Calculated properties

r2SCANh run on CaHgTi2O6 (Ama2, no. 40) finished: conventional cell volume = 448.0 Å³, number of atoms in the cell = 40
PET-MAD-S 1.6 (machine-learned potential) run on PdCl4 (palladium(IV) chloride) (I41md, no. 109) finished: conventional cell volume (20 atoms) = 454.7 Å³
PET-MAD-S 1.6 (machine-learned potential) run on MoNiAg2Al6 (Amm2, no. 38) finished: conventional cell volume (Z = 2) = 300.7 Å³, volume per atom = 15.04 Å³
r²SCAN run on Sc3AsS2 (P-3m1, no. 164) finished: conventional cell volume (6 atoms) = 111.7 Å³, volume per atom = 18.62 Å³
PET-OMAD-S (machine-learned potential) run on GaSb2BAs4 (P3m1, no. 156) finished: conventional cell volume (8 atoms) = 193.0 Å³
BEEF-vdW run on Gd3InO (Pm-3m, no. 221) finished: conventional cell volume = 116.8 Å³, number of atoms in the cell = 5
r²SCAN run on CaLa2Pd4Ge3 (P-4m2, no. 115) finished: conventional cell volume (Z = 1) = 207.9 Å³
DFT-LDA run on AlBiO4 (Cmmm, no. 65) finished: conventional cell volume = 132.0 Å³, number of formula units Z = 2
r²SCAN run on Ti6Ga2H (Fm-3m) finished: conventional cell volume (36 atoms) = 520.6 Å³
SevenNet-0 (machine-learned potential) run on V7Cr (P-4m2, no. 115) finished: conventional cell volume (Z = 1) = 106.6 Å³, volume per atom = 13.32 Å³
GGA-PBEsol run on TmZnIn (P63/mmc, no. 194) finished: conventional cell volume = 131.2 Å³, number of formula units Z = 2
MACE-MPA-0 (machine-learned potential) run on Pd2Pt3Ni2 (Fmm2, no. 42) finished: conventional cell volume (Z = 4) = 400.9 Å³, volume per atom = 14.32 Å³
r2SCAN+SOC run on BaSr2Pd (Cmcm) finished: conventional cell volume = 670.1 Å³, number of atoms in the cell = 16
MACE-MPA-0 (machine-learned potential) run on Ge5Si8C (R3m, no. 160) finished: conventional cell volume (hexagonal axes, 42 atoms) = 840.5 Å³, volume per atom = 20.01 Å³
GGA-PBEsol run on Zr2CuSb3 (P-4m2) finished: conventional cell volume (Z = 1) = 128.4 Å³
GGA-PBEsol run on B19 WIr finished: conventional cell volume (Z = 2) = 58.98 Å³
SevenNet-0 (machine-learned potential) run on zinc-blende gallium mononitride finished: conventional cell volume (8 atoms) = 93.93 Å³
DFT-LDA run on Ag2CuSn (P3m1, no. 156) finished: conventional cell volume (Z = 1) = 67.88 Å³
r²SCAN run on Cu2PbSeTe2 (Cmc21, no. 36) finished: conventional cell volume = 674.4 Å³, number of formula units Z = 4
DFT-LDA run on SnGeSi2O8 (C2, no. 5) finished: conventional cell volume (24 atoms) = 330.7 Å³, volume per atom = 13.78 Å³
DFT-LDA run on SnSi2 (I-4m2, no. 119) finished: conventional cell volume (12 atoms) = 283.2 Å³
r²SCAN run on K2Ti(IO3)6 (R-3, no. 148) finished: conventional cell volume (hexagonal axes, Z = 3) = 1256 Å³
B1WC run on HgGa2Se4 (mercury selenogallate) (P-42m, no. 111) finished: conventional cell volume = 176.3 Å³, number of formula units Z = 1
r²SCAN run on Pd3Bi2P (Cmc21, no. 36) finished: conventional cell volume = 475.0 Å³, number of formula units Z = 4